Calculated properties

At the DFT-PBEsol level, La2S3 (dilanthanum trisulfide) (#164) (remark: without LO-TO splitting) shows a highest zone-center phonon frequency of 267 cm⁻¹.

At the DFT-r2SCAN level, RbHB2P2O9 (#14) (remark: without LO-TO splitting) shows a highest zone-center phonon frequency of 2144 cm⁻¹.

At the PET-MAD-S 1.6 (machine-learned potential) level, Ba2N2Br (#15) (-0.8% uniaxial strain along [100]) (remark: without LO-TO splitting) shows a highest zone-center phonon frequency of 1349 cm⁻¹.

According to DFT-PBEsol, LuYO3 (P21/m) (remark: without LO-TO splitting) has a highest zone-center phonon frequency of 632 cm⁻¹.

According to DFT-r2SCAN, Si5C (#156) (+1.6% biaxial strain in the (0001) plane) (remark: without LO-TO splitting) has a highest zone-center phonon frequency of 735 cm⁻¹.

At the MACE-MPA-0 (machine-learned potential) level, Ta2WGe6 (C222) (remark: without LO-TO splitting) shows a highest zone-center phonon frequency of 233 cm⁻¹.

According to DFT-PBEsol, Cd4HgS4Te (#44) (-2% biaxial strain in the (001) plane) (remark: without LO-TO splitting) has a highest zone-center phonon frequency of 281 cm⁻¹.

At the r²SCAN+rVV10 level, BaAsSe3 (#14) (remark: without LO-TO splitting) shows a highest zone-center phonon frequency of 318 cm⁻¹.

According to DFT-r2SCAN, α-zirconium (remark: without LO-TO splitting) has a highest zone-center phonon frequency of 145 cm⁻¹.

According to PET-OMat-S (machine-learned potential), Li6S2Se (#139) (remark: without LO-TO splitting) has a highest zone-center phonon frequency of 467 cm⁻¹.

At the DFT-PBEsol level, MnFe3Ga4 (P4/mmm) (remark: without LO-TO splitting) shows a highest zone-center phonon frequency of 267 cm⁻¹.

According to r²SCAN+D4, BaTe (barium monotelluride) (#194) (at 1.5 GPa) (remark: without LO-TO splitting) has a highest zone-center phonon frequency of 128 cm⁻¹.

According to DFT-PBEsol, Ba2Cd2As2O (#139) (remark: doubtful; without LO-TO splitting) has a highest zone-center phonon frequency of 321 cm⁻¹.

According to DFT-r2SCAN, PbBiO2F (#11) (-1.5% uniaxial strain along [001]) (remark: without LO-TO splitting) has a highest zone-center phonon frequency of 483 cm⁻¹.

At the PET-OMat-S (machine-learned potential) level, RhCo (#10) (remark: without LO-TO splitting) shows a highest zone-center phonon frequency of 232 cm⁻¹.

According to DFT-PBEsol, Mg2SnO4 (magnesium orthostannate) (#164) (remark: without LO-TO splitting) has a highest zone-center phonon frequency of 720 cm⁻¹.

According to r²SCAN+D3(BJ), NaLaSnO4 (#129) (remark: without LO-TO splitting) has a highest zone-center phonon frequency of 753 cm⁻¹.

According to DFT-PBEsol, ScNbO4 (C2/m) (remark: without LO-TO splitting) has a highest zone-center phonon frequency of 850 cm⁻¹.

According to DFT-PBEsol, Ag3SeO3F3 (R3) (remark: without LO-TO splitting) has a highest zone-center phonon frequency of 627 cm⁻¹.

At the DFT-r2SCAN level, Mg3HgO4 (#65) (remark: without LO-TO splitting) shows a highest zone-center phonon frequency of 579 cm⁻¹.

According to DFT-r2SCAN, CaTi(BO3)2 (#148) (remark: without LO-TO splitting) has a highest zone-center phonon frequency of 1226 cm⁻¹.

At the DFT-r2SCAN level, Ag2ZnPbS4 (#82) (remark: without LO-TO splitting) shows a highest zone-center phonon frequency of 296 cm⁻¹.

According to DFT-r2SCAN, SrGa2O4 (strontium gallate) (#40) (remark: has imaginary modes; without LO-TO splitting) has a highest zone-center phonon frequency of 787 cm⁻¹.

According to PET-MAD-S 1.6 (machine-learned potential), AgTlSe2 (#166) (+1.2% biaxial strain in the (11-20) plane) (remark: without LO-TO splitting) has a highest zone-center phonon frequency of 125 cm⁻¹.